DFT results

| Compound | Symmetry | System | Method | Lowest zone-center optical phonon frequency (negative if imaginary) [cm⁻¹] |
|---|---|---|---|---|
| AgSn | P-3m1 | in the AgAl lattice | LDA | 52.47 |